Crystal  Symmetry  Functional  Bare plasma frequency ω_pl [eV]  Fermi velocity v_F (rms) [×10⁵ m/s]  Figure of merit ρ_0λ [×10⁻¹⁶ Ω m²]  ω_p,min [eV]  max. plasma freq. [eV]  Resistivity–mean free path product along the best axis [×10⁻¹⁶ Ω m²]
monoclinic Ca2NiSn3  Cm  r²SCAN  3.25  4.13  20.8  3.05  3.50  18.0
monoclinic Zr2Ti4N3S3  C2/c  r²SCAN  3.71  3.99  14.7  2.78  4.11  12.2
tetragonal MnIrO4  I4_1md  r²SCAN+U  1.75  2.01  36.1  1.45  1.88  31.5
MoNi9Sn2  P4/mmm  r²SCAN  2.49  1.88  16.3  2.19  2.62  14.6
hexagonal BaNi3Au2  P6/mmm  r²SCAN  3.85  3.80  16.5  3.18  4.93  11.1
NpAs2  P4/nmm  r²SCAN  4.11  6.22  21.0  0.98  4.99  14.6
Nb2RuAl3  P63/mmc  r²SCAN  3.37  3.28  15.5  3.22  3.65  14.6
orthorhombic ordered In0.5Ga1.5Sn  Cmmm  r²SCAN  9.88  14.0  7.38  9.79  9.93  7.25
orthorhombic LaYAl2  Amm2  r²SCAN  2.24  2.79  29.0  2.00  2.58  24.1
monoclinic Cs2Ni2US4  C2/m  r²SCAN  1.25  1.89  62.1  0.33  1.93  28.0
monoclinic CaPt2Ge2  C2/m  r²SCAN  4.66  7.31  17.4  3.79  5.16  15.0
tetragonal Sr2AgGa4Al3  P-4m2  r²SCAN  4.54  7.18  18.4  3.31  5.04  15.5
tetragonal Y4Ni3RuSi4  P-4m2  r²SCAN  2.85  2.91  18.7  1.93  3.22  14.7
tetragonal Ti3InAl2  P4/mmm  r²SCAN  4.21  4.01  11.6  2.32  4.89  8.61
monoclinic Ca3MgIn3  C2/m  r²SCAN  3.24  4.34  21.7  2.48  4.27  13.1
hexagonal Zr3Rh2Ga4  P-6  r²SCAN  2.78  3.57  24.3  1.96  3.94  13.6